Calculated properties

| compound | space group | system | theory | remark | result |
|---|---|---|---|---|---|
| AgMg2InSe4 | Cm | (001) surface plane, Ag-terminated, with Se beneath, from the bulk band edges | HSE06 | - | surface EA 3.90 eV |
| stannite-type Cu2FeGeS4 | - | (001) surface plane, terminated by a half-occupied layer of Cu, with 2 S beneath, from the bulk band edges | r2SCAN | - | surface EA 4.21 eV |
| tetragonal SrHfO3 | - | (001) surface plane, HfO2-terminated, with SrO beneath, from the bulk band edges | HSE06 | - | surface EA 0.56 eV |
| Sb3AsS6 | P21/m | sheet, 1 layer | r²SCAN+D3(BJ) | - | surface EA 4.45 eV |
| La3Gd5O12 | I212121 | (101) surface plane, O-terminated, with GdO, La2O2, GdO, O and GdO beneath, from the bulk band edges | r2SCAN | - | surface EA 0.49 eV |
| ordered Si0.5Ge0.25Sn0.25 | Ama2 | (100) surface plane, 12.1 Å film, hydrogen-capped | r2SCAN | - | surface EA 3.64 eV |
| YZr2F11 | Ibam | (100) surface plane, terminated by F (out of ZrF), with 2 F, Zr (out of ZrF) and 2 F beneath, from the bulk band edges | HSE06 | - | surface EA 4.26 eV |
| ordered Cd0.2Zn0.8S0.6Te0.4 | Imm2 | (100) surface plane, 8.1 Å film | HISS+SOC | - | surface EA 3.34 eV |
| GeSi5 | P21/m | (010) surface, 5.8 Å film, hydrogen-capped | HSE06 | - | surface EA 3.05 eV |
| LiAlSe2 | I-42d | (110) surface plane, 10.3 Å film | PBEsol | - | surface EA 3.52 eV |
| K6Pb2O5 | P-1 | (101) surface plane, O-terminated, with 2 K beneath, from the bulk band edges | HSE06 | - | surface EA -0.10 eV |
| filled skutterudite ThRu4P12 | - | (211) surface plane, P-terminated, with ThRu (out of ThRu2) and P beneath, from the bulk band edges | r2SCAN | - | surface EA 3.89 eV |
| BaP2O6 | P21/c | (100) surface, ending in O over O and Ba, from the bulk band edges | HSE06 | - | surface EA 0.61 eV |
| AgBSe2 | - | Ga substituting for B in a sheet, 1 in 8 | LDA | doubtful | EA 4.02 eV |
| Na2ThAs2 | P-3m1 | (10-11) surface plane, 10.3 Å film | r2SCAN | - | surface EA 4.28 eV |
| KHSeO3 | P-1 | (110) surface plane, 10.0 Å film | HISS | - | surface EA 1.54 eV |